DFT results

Calculations on CoPt₄Ni₃Si₄ (Pm, No. 6) (biaxially strained by -3% in the (001) plane) with r²SCAN yield a maximum distance from Ni to its first-shell neighbors of 2.854 Å and an out-of-plane strain normal to (001) of 3.741 %.
Calculations on Ir₈Ni₃ (C2/m, No. 12) (under uniaxial strain of +1.5% in the [001] direction) with r²SCAN yield a maximum distance from Ni to its first-shell neighbors of 2.728 Å and a mean transverse normal strain of -0.491 %.